When the barium lutetium ruthenium oxide Ba2LuRuO6 in #123 is calculated with PBEsol (remark: another spin order may be lower), the magnetic moment per formula unit is 2.42 μB.

When TlHgO in C2/m is calculated with HSE06, the magnetic moment per formula unit is 0.00 μB.

We ran OFR2 on the Fe-Co-Ga compound Fe5Co6Ga in #71 and found that its magnetic moment per formula unit is 23.91 μB.

We ran r2SCAN on the palladium tin antimonide Pd7SnSb2 in #139 and found that its magnetic moment per formula unit is 0.00 μB.

When indium monosulfide in #164 is calculated with r²SCAN+rVV10, the magnetic moment per formula unit is 0.00 μB.

We ran LDA+U on CCPS in #5 (remark: other calculations of this phase find no net moment) and found that its magnetic moment per formula unit is 3.0 μB.

When ZrNbSb in Pnma is calculated with r2SCAN, the magnetic moment per formula unit is 0.00 μB.

We ran r2SCAN on the Ca-La-Ni compound CaLaNi17 in #160 and found that its magnetic moment per formula unit is 9.55 μB.

We ran r²SCAN+rVV10 on RbLa2CuS6 in C2/m and found that its magnetic moment per formula unit is 0.00 μB.

When Mg3Tl in Fm-3m is calculated with PBEsol, the magnetic moment per formula unit is 0.00 μB.

When the calcium tin oxide Ca3Sn3O4 in #166 is calculated with r2SCAN, the magnetic moment per formula unit is 0.00 μB.

When the Ru-Be-Al compound Ru2Be2Al in #139 is calculated with r2SCAN (remark: the magnetic order is undecided), the magnetic moment per formula unit is 0.00 μB.

When the calcium manganese niobium oxide Ca2MnNbO6 in #123 is calculated with PBE (remark: another spin order may be lower), the magnetic moment per formula unit is 3.59 μB.

We ran r2SCAN on the europium iron germanide EuFe2Ge2 in #139 and found that its magnetic moment per formula unit is 1.3 μB.

We ran r2SCAN on the sodium yttrium cadmium sulfide NaYCd2S4 in #164 and found that its magnetic moment per formula unit is 0.00 μB.

When B1 thorium monoantimonide is calculated with r2SCAN, the magnetic moment per formula unit is 0.00 μB.

When the tantalum tungsten carbide TaWC in #156 is calculated with r2SCAN, the magnetic moment per formula unit is 0.00 μB.

We ran BEEF-vdW on the Ru-Co-Rh compound Ru3Co2Rh3 in #25 (remark: another spin order may be lower) and found that its magnetic moment per formula unit is 3.10 μB.

We ran r²SCAN+rVV10 on chalcopyrite BeSnAs2 and found that its magnetic moment per formula unit is 0.00 μB.

When the barium niobium molybdenum oxide Ba3Nb2Mo2O12 in #166 is calculated with PBEsol, the magnetic moment per formula unit is 0.00 μB.

We ran r2SCAN on the Ti-Nb-Zn compound Ti2NbZn in #123 and found that its magnetic moment per formula unit is 0.00 μB.

We ran vdW-DF2 on V2Pd5Pt in I4/mmm (remark: not the ground state) and found that its magnetic moment per formula unit is 2.63 μB.

When the chromium gallium boride Cr4GaB4 in #71 is calculated with r2SCAN, the magnetic moment per formula unit is 0.00 μB.

We ran r2SCAN on the Ca-Ni-Ga compound CaNi2Ga2 in #139 and found that its magnetic moment per formula unit is 0.00 μB.

We ran r2SCAN on the Sc-Pd-Ga compound ScPdGa4 in #63 and found that its magnetic moment per formula unit is 0.00 μB.

When mercury thiogallate in #82 is calculated with HSE06+D3, the magnetic moment per formula unit is 0.00 μB.

We ran r2SCAN on NiSi3P4 in I-42m and found that its magnetic moment per formula unit is 0.00 μB.

We ran PBE on Sc2MoB6 in R-3m and found that its magnetic moment per formula unit is 0.00 μB.

We ran r2SCAN on Rb2InGaH4 in Amm2 and found that its magnetic moment per formula unit is 0.00 μB.

We ran r2SCAN on CaLaTiMoO6 in Pc and found that its magnetic moment per formula unit is 0.00 μB.

We ran PBEsol on Hf2FePt3 in R-3m (remark: another spin order may be lower) and found that its magnetic moment per formula unit is 1.86 μB.

We ran r2SCAN on the yttrium iridium sulfide Y6IrS5 in #12 and found that its magnetic moment per formula unit is 0.00 μB.